Computed values

With r2SCAN, we obtain for beta-CdP<sub>2</sub> an energy of cohesion of 2.82 eV atom⁻¹.
Calculations on orthorhombic SrGa<sub>2</sub>S<sub>4</sub> [#70] with r2SCAN yield an energy of cohesion of 4.13 eV atom⁻¹.
Calculations on B3 BeS with r2SCAN yield an energy of cohesion of 4.59 eV atom⁻¹. Experiment gives it a cohesive energy of 824 kJ/mol, or 4.27 eV per atom (heats of formation).
With r2SCAN+rVV10, we obtain for rock-salt AgF [#225] an energy of cohesion of 3.17 eV atom⁻¹. Experimentally, it has a cohesive energy of 136 kcal/mol (six-coordinate structure).